Calculated properties

compound; space group; functional; remark; magnetic moment [μB per formula unit]
TaTi5C4; P3m1; HSE12s; another spin order may be lower; 1.03
Fe4PS7; R3, rhombohedral; DFT-r2SCAN; the magnetic order is undecided; 1.00
LaMgAsO; P4/nmm, tetragonal; DFT-r2SCAN; -; 0.00
Cs3Pa3ZrTe8; R-3m, rhombohedral; r2SCAN+rVV10; -; 0.00
EuPd; Cmcm, orthorhombic; DFT-PBEsol; other calculations of this phase find no net moment; 6.92
SrCo2As2; I4/mmm; SCAN; other calculations of this phase find no net moment; 1.26
Cs2LiMnH6; P-3m1, trigonal; DFT-HSE06; other calculations of this phase find no net moment; 2.0
Mg4FeRh5; P4/mmm, tetragonal; DFT-HSE06; -; 4.79
ilmenite-type nickel titanium trioxide; -; BEEF-vdW; in its own antiferromagnetic order; 0.00
CoPd2CuO; P4/mmm; r2SCAN-L; another spin order may be lower; 1.73
CoFe2S4; Pban; DFT-r2SCAN; -; 0.00
La7As5P; Cmcm, orthorhombic; r2SCAN+rVV10; -; 0.88
sodium hexafluorophosphate; Ia-3, cubic; r2SCAN0; -; 0.00
SrEr3Ir7Si7; P4/nmm; DFT-r2SCAN; 4f moments left out; 0.00
Fe3Co3Ni; R3m, rhombohedral; DFT-PBEsol; another spin order may be lower; 12.39
BaPbTeSe; P4mm, tetragonal; r2SCAN+rVV10; -; 0.00
K3ReN3; P21/c, monoclinic; DFT-r2SCAN; -; 0.00
VSnS4; Pmn21, orthorhombic; optB86b-vdW; another spin order may be lower; 0.78
LiCaRu2P2; P4mm, tetragonal; DFT-r2SCAN; -; 0.00
cubic perovskite lanthanum cobaltate; -; WC; "doubtful; other calculations of this phase find no net moment"; 1.57
VZr2Se6; P-31m, trigonal; rVV10; another spin order may be lower; 1.14
MoFePtNi; P4mm; LAK; another spin order may be lower; 3.99
Zr3Pd2Zn7; R-3m; DFT-r2SCAN; -; 2.61
tungsten sulfide selenide; R3m, rhombohedral; rev-vdW-DF2; -; 0.00
CdZnS2; I-42d; r2SCAN+rVV10; -; 0.00
Fe9Ni2Ga; P-3m1, trigonal; DFT-r2SCAN; -; 25.97
CrV2CN2; Fmmm; DFT-PBEsol; -; 0.00
V10Mn; C2/m, monoclinic; DFT-r2SCAN; -; 0.00
MgHgTe2; I-42d, tetragonal; r2SCAN+rVV10; -; 0.00
MnTaNbO6; P42nm, tetragonal; r2SCAN+U; -; 0.00
Cs2Pu3Br8; C2/m, monoclinic; r2SCAN+rVV10; -; 18.00
zirconium nitride fluoride; F-43m, cubic; DFT-r2SCAN; -; 0.00